Calculated properties

According to DFT (r2SCAN), tetragonal Ti4TaN4 (I4/m) has a unit cell volume of 191.2 Å³, a number of atoms in the cell of 18 and a volume per atom of 10.62 Å³.

At the DFT (r2SCAN) level, tetragonal HfZrAl6 (I4mm) shows a unit cell volume of 272.8 Å³ and a number of formula units Z of 2.